Computed values

tetragonal Mg$_2$SrSn$_2$S$_5$ (I4/mmm) by GGA-PBE (remark: doubtful: the gap is so narrow that the bands may be inverted) -> hole conductivity effective mass (directional harmonic mean) 0.093 mₑ
rhombohedral ordered Sc$_{0.5}$Al$_{0.5}$N (R3m), [1-100] axis strained by +1.6%, remaining dimensions unchanged by LAK (remark: doubtful) -> hole conductivity effective mass (directional harmonic mean) 2.212 mₑ
K3BrO (Pm-3m), on the lattice of K3AuO by DFT-LDA -> hole conductivity effective mass (directional harmonic mean) 1.056 mₑ
Si5Ge3 (P-43m), +2.4% biaxial strain in the (111) plane, other dimensions held by GFN1-xTB (tight binding) (remark: doubtful: the gap is so narrow that the bands may be inverted) -> hole conductivity effective mass (directional harmonic mean) 0.250 mₑ